Computed values

K(NH3)2NH2 (space group C2221); r2SCAN+rVV10; vibrational free energy (50 K): 225 meV/atom; vibrational free energy (100 K): 223 meV/atom; vibrational free energy (200 K): 216 meV/atom; vibrational free energy (298 K): 203 meV/atom; vibrational free energy (600 K): 140 meV/atom; vibrational free energy (1000 K): 19 meV/atom